Si$_{24.9}$Al$_{11.1}$B$_{3.6}$O$_{38.1}$N$_{22.4}$ glass by r2SCAN+rVV10 (remark: a learned potential made the glass) => optical relative permittivity ε$_{opt}$ 2.97, static dielectric constant (electronic + ionic) 6.56
In-Si-O glass (cation ratio In:Si = 74:26) by r2SCAN+rVV10 (remark: a learned potential made the glass) => optical relative permittivity ε$_{opt}$ 3.79, static dielectric constant (electronic + ionic) 13.1
(Hf$_{0.58}$Ge$_{0.3}$Si$_{0.12}$)O$_{2}$ glass by r2SCAN+rVV10 (remark: a learned potential made the glass) => optical relative permittivity ε$_{opt}$ 3.60, static dielectric constant (electronic + ionic) 12.7
amorphous Hf36Zr28Y20Sc16 oxide by r2SCAN+rVV10 (remark: a learned potential made the glass) => optical relative permittivity ε$_{opt}$ 4.36, static dielectric constant (electronic + ionic) 21.4
Si/Ta-doped HfO$_{2}$ glass (10 cation % Si and 5 cation % Ta) by r2SCAN+rVV10 (remark: a learned potential made the glass) => optical relative permittivity ε$_{opt}$ 4.29, static dielectric constant (electronic + ionic) 19.0
amorphous Zn50In29Ga21 oxide by r2SCAN+rVV10 (remark: a learned potential made the glass) => optical relative permittivity ε$_{opt}$ 4.19, static dielectric constant (electronic + ionic) 13.7
Si-La-Ti-O glass (cation ratio Si:La:Ti = 56:30:14) by r2SCAN+rVV10 (remark: a learned potential made the glass) => optical relative permittivity ε$_{opt}$ 3.17, static dielectric constant (electronic + ionic) 12.8
Ti-Ta-Y-Zr-O glass (cation ratio Ti:Ta:Y:Zr = 36:26:20:18) by r2SCAN+rVV10 (remark: a learned potential made the glass) => optical relative permittivity ε$_{opt}$ 4.79, static dielectric constant (electronic + ionic) 26.5
Ta-Al-Ti-O glass (cation ratio Ta:Al:Ti = 54:29:17) by r2SCAN+rVV10 (remark: a learned potential made the glass) => optical relative permittivity ε$_{opt}$ 3.99, static dielectric constant (electronic + ionic) 17.0
Zr-Ta-Lu-O glass (cation ratio Zr:Ta:Lu = 72:21:7) by r2SCAN+rVV10 (remark: a learned potential made the glass) => optical relative permittivity ε$_{opt}$ 4.57, static dielectric constant (electronic + ionic) 22.4
Ti-Al-O glass (cation ratio Ti:Al = 56:44) by r2SCAN+rVV10 (remark: a learned potential made the glass) => optical relative permittivity ε$_{opt}$ 4.31, static dielectric constant (electronic + ionic) 17.6
Zr-Hf-Al-O glass (cation ratio Zr:Hf:Al = 54:27:19) by r2SCAN+rVV10 (remark: a learned potential made the glass) => optical relative permittivity ε$_{opt}$ 4.35, static dielectric constant (electronic + ionic) 20.4
germanium-arsenic-tellurium-sulfur glass (12 at.% Ge, 30 at.% As, 26 at.% Te and 32 at.% S) by r2SCAN+rVV10 (remark: a learned potential made the glass) => optical relative permittivity ε$_{opt}$ 10.0, static dielectric constant (electronic + ionic) 15.6
Ti-Nb-Ta-O glass (cation ratio Ti:Nb:Ta = 51:32:17) by r2SCAN+rVV10 (remark: a learned potential made the glass) => optical relative permittivity ε$_{opt}$ 5.07, static dielectric constant (electronic + ionic) 28.4
germanium-silicon-selenium glass (44 at.% Ge, 23 at.% Si and 33 at.% Se) by r2SCAN+rVV10 (remark: a learned potential made the glass) => optical relative permittivity ε$_{opt}$ 13.1, static dielectric constant (electronic + ionic) 18.3
indium-germanium-selenium glass (12 at.% In, 23 at.% Ge and 65 at.% Se) by r2SCAN+rVV10 (remark: a learned potential made the glass) => optical relative permittivity ε$_{opt}$ 6.52, static dielectric constant (electronic + ionic) 10.8
Si-K-Na-O glass (cation ratio Si:K:Na = 61:30:9) by r2SCAN+rVV10 (remark: a learned potential made the glass) => optical relative permittivity ε$_{opt}$ 2.18, static dielectric constant (electronic + ionic) 5.85
Ta-Hf-Al-Nb-O glass (cation ratio Ta:Hf:Al:Nb = 48:26:15:11) by r2SCAN+rVV10 (remark: a learned potential made the glass) => optical relative permittivity ε$_{opt}$ 4.00, static dielectric constant (electronic + ionic) 17.5
amorphous Al95Si5 oxynitride with 23% N by r2SCAN+rVV10 (remark: a learned potential made the glass) => optical relative permittivity ε$_{opt}$ 3.11, static dielectric constant (electronic + ionic) 9.06
arsenic-selenium glass (35 at.% As and 65 at.% Se) by r2SCAN+rVV10 (remark: a learned potential made the glass) => optical relative permittivity ε$_{opt}$ 8.36, static dielectric constant (electronic + ionic) 12.2
La-Nb-O glass (cation ratio La:Nb = 52:48) by r2SCAN+rVV10 (remark: a learned potential made the glass) => optical relative permittivity ε$_{opt}$ 4.35, static dielectric constant (electronic + ionic) 23.2
amorphous Ge16Sb10As6S68 by r2SCAN+rVV10 (remark: a learned potential made the glass) => optical relative permittivity ε$_{opt}$ 5.36, static dielectric constant (electronic + ionic) 8.10
amorphous La oxynitride with 13% N by r2SCAN+rVV10 (remark: a learned potential made the glass) => optical relative permittivity ε$_{opt}$ 4.72, static dielectric constant (electronic + ionic) 29.3
Zr-Ti-La-Sr-O glass (cation ratio Zr:Ti:La:Sr = 41:25:23:11) by r2SCAN+rVV10 (remark: a learned potential made the glass) => optical relative permittivity ε$_{opt}$ 4.40, static dielectric constant (electronic + ionic) 22.0